We ran r2SCAN on the (11-20) surface of ZrCoGa (P-62m) (ending in half a plane of Ga over 2 Ga) and found that its work function φ is 4.35 eV.